{"formula": "Zr5Sn3P", "sg": "P63/mcm", "xc": "r2SCAN", "Zr-4d N(EF) per eV per Zr atom": 0.63, "Sn-5s N(EF) per eV per Sn atom": 0.006, "Sn-5p N(EF) per eV per Sn atom": 0.095, "P-3p N(EF) per eV per P atom": 0.18}
{"formula": "Au2Pb", "sg": "Fd-3m", "xc": "r2SCAN", "real part of the dielectric constant at a wavelength of 633 nm": -4.4, "imaginary part of the dielectric function at 633 nm": 19}
{"formula": "RhCu₇", "sg": "Fm3̄m", "xc": "r2SCAN", "mean Bader effective charge QB of Rh [e]": -0.45, "mean Bader effective charge QB of Cu [e]": 0.06}
{"formula": "K₂Mn₃Cl₈", "sg": "C2/m", "xc": "r2SCAN+U+rVV10", "highest phonon frequency ω_max [cm-1]": 287, "maximum longitudinal phonon frequency at the Gamma point [cm-1]": 287, "average phonon frequency [cm-1]": 150, "Debye temperature from the mean lattice vibrational frequency [K]": 288, "maximum phonon gap [cm-1]": 0, "zero-point vibrational energy [meV atom⁻¹]": 27.9}
{"formula": "In₂GeS", "sg": "I4̄2d", "xc": "r2SCAN+SOC", "remark": "The undoped crystal's own electrons and holes change the coefficient by 10 μV/K or more up to 10¹⁹ per cm³ at 600 K and up to 10²⁰ at 900 K, and the second set's often at heavier doping and lower temperature too. Those values, of which some even have their sign reversed, hang on the gap, and on giving electrons and holes the same relaxation time. r2SCAN usually makes a gap too narrow. HSE06 gives these bands a gap of 0.70 eV", "thermopower S (undoped, T = 300 K) [μV/K]": -530, "thermopower S (undoped, T = 600 K) [μV/K]": -232, "thermopower S (undoped, T = 900 K) [μV/K]": -152}
{"formula": "α-Ti₃SiC₂ (0001) on an orthorhombic bismuth sulfide (100) substrate", "xc": "r2SCAN+rVV10", "shortest distance across the interface [angstrom]": 2.36}
{"formula": "Mg₃HfPd₁₂", "sg": "P4/mmm", "xc": "r2SCAN", "DOS at EF with SOC [per eV per atom]": 0.81}
{"formula": "CdHgZn₃Te₅", "sg": "R3m", "xc": "r2SCAN", "electron effective mass [m_e]": 0.07}